ordered La3BiTe1.5S0.5 in C2/m by r2SCAN+rVV10 -> plasma frequency 1.89 eV, rms Fermi velocity 3.80 ×10⁵ m/s, resistivity times mean free path 55.4 ×10⁻¹⁶ Ω m², lowest plasma frequency 1.55 eV, highest plasma frequency 2.24 eV, resistivity times mean free path along best axis 40.7 ×10⁻¹⁶ Ω m²
NiRu5W2 in Amm2 by r²SCAN -> volume 13.7 Å³ per atom
Pb2BO3Br in P321, Br_i, at the allowed chemical potentials that minimize its formation energy by r2SCAN with HSE06 band edges -> formation energy with Fermi level in mid gap 0.82 eV
SiH3F2NOS in P-1, under 0.5 GPa by HSE06+BSE -> binding energy of the lowest direct exciton 2.576 eV, energy of the lowest bright exciton 5.489 eV, refractive index at 589 nm with excitons 1.668